Au2GeS3 [Cmc2_1, orthorhombic] by r²SCAN+rVV10 => electron effective mass along b 0.32 m_0, electron effective mass me* along the a direction 0.38 m_0, electron effective mass along c 1.1 m_0
Si2PoSe3 [Cm, monoclinic] by r²SCAN+rVV10 shifted to the HSE06 gap => refractive index at 589 nm in a direction 14° from the a axis 2.40, n at 589 nm along the indicatrix axis 46° from the crystallographic c axis 2.77, refractive index along the b axis at 589 nm 2.87
HgSn3SbP [P2_1/m, monoclinic] by r²SCAN+rVV10 => second-order elastic constant C46 0.7 GPa
BaCu2GeS4 [P3_121], Cu-site Nd, in the growth limit that most favours this defect by r²SCAN with HSE06 band edges (remark: further charges may be stable) => defect formation energy with EF halfway between the VBM and CBM 3.26 eV
Ag2Au5Al [Pbam, orthorhombic] by DFT (r2SCAN) => g(EF) 0.28 per eV per atom
Sc2CoIr [P4/mmm, tetragonal] by DFT (r2SCAN) => local magnetic moment on Sc -0.22 μ_B, local magnetic moment on Co 1.24 μ_B
SrCaPdAl [R3m, rhombohedral] by r²SCAN+rVV10 => number of electrons in occupied 4d states per Pd atom 9.5, occupied Pd 4d band centre relative to EF -3.48 eV, number of electrons in occupied 3p states per Al atom 2.6, occupied Al 3p band centre relative to EF -2.10 eV
La3InS6 [P2_12_12, orthorhombic] by DFT (r2SCAN) => average on-site force constant of La 118 N/m, average on-site force constant of In 127 N/m, average on-site force constant of S 96 N/m
Tm6UO12 [R-3] by DFT (r2SCAN) => second-order elastic constant C11 251 GPa, second-order elastic constant C12 138 GPa, second-order elastic constant C13 94.6 GPa, second-order elastic constant C33 270 GPa, second-order elastic constant C44 74.2 GPa, second-order elastic constant C14 -19.6 GPa
Sr2Rh4AuSn3 [P-4m2, tetragonal] by DFT (r2SCAN) => Sr 4d partial density of states at the Fermi level per eV per Sr atom 0.31, Rh 4d partial density of states at the Fermi level per eV per Rh atom 0.43, Au 5d partial density of states at the Fermi level per eV per Au atom 0.18, Sn 5s partial density of states at the Fermi level per eV per Sn atom 0.043, Sn 5p partial density of states at the Fermi level per eV per Sn atom 0.36
Ba3Sn2P4 [P2_1/c, monoclinic] by r²SCAN+rVV10 (remark: without LO-TO splitting) => highest-frequency Γ mode without LO–TO splitting 321 1/cm
ZrTe(10-10)/Si3Ge(110) [diamond structure (100)] junction by r²SCAN+rVV10 => shortest interatomic distance across the interface 2.68 Å, interface dipole (ID) -0.14 eV
HfPdZn4 [P6/mmm, hexagonal] by MS2 => electronic density of states near the Fermi level (within about 0.2 eV) 0.283 states/eV per atom
Mg2La2Pd [I4/mmm, tetragonal] by HISS => calculated band gap 0.00 eV
Ag2CdGeTeSe3 [Cm, monoclinic] by r²SCAN+rVV10 => Ag-projected ⟨ωph⟩ 76 1/cm, Cd-projected ⟨ωph⟩ 90 1/cm, Ge-projected ⟨ωph⟩ 188 1/cm, Te-projected ⟨ωph⟩ 109 1/cm, Se-projected ⟨ωph⟩ 147 1/cm
SrAlSn [P63/mmc] by r²SCAN with the coupling to phonons => r2SCAN Sommerfeld coefficient 1.37 mJ/(mol K²)